At the r²SCAN level, trigonal TaMoInC [#164] shows an atomic volume of 15.1 A^3/atom. At the r²SCAN level, K3VO2(SO4)2 [P21] shows a max. thickness-shear k² of 4.4 %, a maximum e$_{31}$,f of a clamped film of 0.15 C m⁻² and an energy-harvesting figure of merit FOM_max of 0.42 GPa. According to r²SCAN, amorphous Co$_{87}$P$_{13}$ (remark: a learned potential made the glass) has a density of 8.41 g/cm^3. According to r2SCAN+rVV10, αII-VO(PO$_{4}$) (at 600 K) has a phonon thermal conductivity in the a direction inside one 100 nm grain of 5.9 W/m·K, a b-axis lattice thermal conductivity of a single 100 nm grain of 5.9 W/m·K and a phonon thermal conductivity in the c direction inside one 100 nm grain of 1.3 W/m·K.